[GGA-PBEsol] NiRuAl2 (space group No. 123): unit cell volume (Z = 1) = 49.81 Å³
[r²SCAN] K2MgSiTe2S2 (space group P-421m): unit cell volume (Z = 2) = 459.4 Å³
[HSE] CsK2HSe2O8 (space group No. 8): unit cell volume = 504.2 Å³, number of atoms in the cell = 28
[r²SCAN] K5H4I (space group No. 71): unit cell volume (Z = 2) = 573.0 Å³